| Formula | Space group | Theory | Result |
|---|---|---|---|
| Zr₂IrCo₃ | #166 | PBEsol | unit cell volume (hexagonal axes, 18 atoms) 251.9 Å³ |
| Ta₂Pd | #140 | EAM (force field) | cell volume V 215.7 Å³; number of atoms in the cell 12 |
| LiAlCrVO₇ | #5 | r2SCAN | volume of the conventional unit cell (44 atoms) 491.5 Å³ |
| Hf₃NbO₈ | #25 | SevenNet-0 (machine-learned potential) | unit cell volume 134.7 Å³; number of formula units Z 1 |
| Au₃In | #225 | r2SCAN | cell volume V 296.6 Å³; number of atoms in the cell 16 |
| BaCa₂MgSi₂O₈ | #147 | r2SCAN | unit cell volume (14 atoms) 173.3 Å³ |
| ordered Si₀.₁₂₅Ge₀.₈₇₅ | #25 | PBE | cell volume (8 atoms) 186.7 Å³; volume per atom 23.34 Å³ |
| ordered Mg₀.₂₅Cd₀.₇₅Te | #156 | revPBE | unit-cell volume (8 atoms) 300.3 Å³; volume per atom 37.53 Å³ |
| ScSi₂ (scandium disilicide) | #191 | PET-OMat-S (machine-learned potential) | unit-cell volume 51.20 Å³; number of formula units Z 1 |
| Nb5Al | Cmmm | PET-MAD-S 1.6 (machine-learned potential) | unit cell volume (12 atoms) 212.7 Å³; volume per atom 17.73 Å³ |
| K₂Rh₂Se₃S | #8 | HSE06 | cell volume V 355.4 Å³; number of formula units Z 2 |
| Ac₂N₂Se | #15 | r2SCAN | volume of the conventional unit cell (Z = 4) 442.8 Å³ |
| IrNiGeSi | #26 | PBEsol | volume of the conventional unit cell (8 atoms) 109.2 Å³ |
| LiHf₆Zr₁₀O₂₉N | #1 | r2SCAN | cell volume (Z = 1) 564.0 Å³ |
| C₁₀H₁₈N₄O₆ | #2 | r²SCAN+rVV10 | unit-cell volume 623.2 Å³; number of atoms in the cell 76 |
| CuAgAl2 | Cmcm | r2SCAN | unit cell volume (Z = 4) 237.9 Å³ |
| orthorhombic germanium monoselenide | - | LDA | unit cell volume (8 atoms) 170.9 Å³ |
| CrF4 | P21/c | r²SCAN+U | unit cell volume (10 atoms) 121.7 Å³ |
| K2CO3 | P63/mmc | PET-OMAD-S+D3(BJ) (machine-learned potential) | unit-cell volume 186.3 Å³; number of atoms in the cell 12; volume per atom 15.53 Å³ |
| BaSrW₂O₈ | #82 | LDA | unit cell volume 356.7 Å³; number of formula units Z 2 |
| Ta₂Ru₃Al | #123 | mBEEF | unit-cell volume 87.62 Å³; number of atoms in the cell 6 |
| LiAlO2 | P41212 | PBE | volume of the unit cell 171.8 Å³; number of atoms in the cell 16 |
| Ti₄C₃N | #221 | PET-OMat-S (machine-learned potential) | unit cell volume 80.24 Å³; number of formula units Z 1 |
| NaLiHgBr4 | Imma | r²SCAN+rVV10 | unit-cell volume 773.9 Å³; number of atoms in the cell 28 |